Task: estimate the r²SCAN+rVV10 result for Li(110) (Im-3m)/SrSn(001) (Cmcm), lattice match 3.
Answer: work per unit area to separate the interface into two free surfaces 1.10 J m⁻², minimum interfacial distance 2.74 Å and contact potential -0.0462 eV

Q: What does r²SCAN give for K2IrCl5·H2O (Pnma)?
A: The RMS atomic displacement (K, a axis, 298 K) is 0.197 Å, the u_rms(K) along b at 298 K is 0.170 Å, the rms thermal displacement of K atoms parallel to c at 298 K is 0.191 Å, the RMS atomic displacement (Ir, a axis, 298 K) is 0.115 Å, the u_rms(Ir) along b at 298 K is 0.124 Å and the rms thermal displacement of Ir atoms parallel to c at 298 K is 0.124 Å.

Q: What does r²SCAN+rVV10 give for CeTe (Pm-3m)?
A: The Re(ε) at 633 nm is 6.7 and the imaginary part of the dielectric function at 633 nm is 4.5.

Q: What does r²SCAN+U and HSE06 give for Co2VO3(PO4) (Cm) (remark: signs depend on the cell's orientation)?
A: The piezoelectric coefficient e11 is 1.81 C/m², the piezoelectric coefficient e12 is -0.22 C/m², the piezoelectric coefficient e13 is 0.01 C/m², the piezoelectric coefficient e15 is -0.78 C/m², the piezoelectric coefficient e24 is 0.19 C/m² and the piezoelectric coefficient e26 is 0.45 C/m².

Task: estimate the HSE06 result for Ag2HgGeSe4 (I-42m).
Answer: computed direct band gap 0.51 eV, computed fundamental gap including spin–orbit effects 0.42 eV and computed SOC-corrected minimum direct gap 0.42 eV

Q: What does r²SCAN give for Co2TiSi (Fm-3m)?
A: The DOS at EF is 0.20 per eV per atom.

Task: estimate the r²SCAN result for Y4NiAu3 (Pmm2).
Answer: DOS at EF with SOC 0.63 per eV per atom

Q: What does HSE06 give for the Mg vacancy (VMg) in Rb2Mg5As4 (Cmcm) (Wyckoff site 4c, atomic coordinates 0, 0.01, 0.25) (remark: further charges may be stable)?
A: The ε(0/-) − Ev is 0.79 eV, the Ec − ε(0/-) is 1.31 eV, the ε(-/2-) − Ev is 0.93 eV and the Ec − ε(-/2-) is 1.18 eV.

Q: What does r²SCAN give for SrCa12Zn6 (Im-3)?
A: The average Bader volume of Sr is 106.1 Å^3, the average Bader volume of Ca is 21.8 Å^3 and the average Bader volume of Zn is 45.4 Å^3.

Task: estimate the r²SCAN+rVV10 result for InPo (R3m).
Answer: percentage of solar radiation absorbed by an opaque slab 62 %, daylight transmittance of a 10 nm film 35 %, hyperbolic bandwidth 0.00 eV and average interband ε₂ between 800 and 2500 nm 1.6

Q: What does r²SCAN give for ScNbRh6 (P-6m2)?
A: The Sc 3d partial density of states at the Fermi level per eV per Sc atom is 0.37, the Nb 4d partial density of states at the Fermi level per eV per Nb atom is 0.50 and the Rh 4d partial density of states at the Fermi level per eV per Rh atom is 0.61.

Task: estimate the EAM (force field) result for W5TaAl2 (P-4m2).
Answer: lowest Γ-point phonon frequency excluding acoustic modes (imaginary reported as negative) 110.4 cm^-1